DFT results

r2SCAN+rVV10 shifted to the HSE06 gap predicts that ordered Ba0.5Ca0.5Br2 (space group P2/c, no. 13) has a refractive index at long wavelengths of 1.79, an electronic permittivity of 3.20, a refractive index at 589 nm of 1.82, a birefringence at long wavelengths of 0.018, a birefringence at 589 nm of 0.020 and a Abbe number of 34. r2SCAN+rVV10 with HSE06 band edges predicts that P31c Si3N4(10-10) on Pm-3m KTaO3(110) has a valence offset (film less substrate) of 2.22 eV and a conduction offset (film less substrate) of 4.93 eV. DFT-LDA gives Ag2BrCs3 (space group P4/mmm, no. 123) a volume of 36.4 Å³ per atom. HSE06 hybrid DFT gives LuP5Y4 (space group I4/m, no. 87) (+1% biaxial strain in the (001) plane) a density of states within about 0.2 eV of the Fermi level of 0.044 states/eV per atom. AFQMC on cohesion (against r2SCAN) gives AuCd2LiS4 (space group Cmmm, no. 65) a correction by AFQMC to the cohesive energy of 0.04 eV per atom. a dielectric-dependent hybrid + spin-orbit coupling gives an Y0.5Bi0.5Al0.5Lu0.5O3/SrxCa1−xSnO3 (x = 0.5) heterostructure grown on SrTiO3(001) a hole barrier from the first layer into the second of 1.968 eV, a theoretical first layer's gap of 4.029 eV and a theoretical second layer's gap of 4.999 eV. r2SCAN meta-GGA gives Hf5S (space group C2/m, no. 12) a lowest optical phonon at the zone centre (negative if imaginary) of -140.6 cm⁻¹. r2SCAN+rVV10 predicts that C2/c SrGeO3 (10-1) covered by C2/c Ta2O5 (111) has a work of separation of 1.05 J/m², a shortest distance across of 1.93 Å and an interface dipole of 0.919 eV.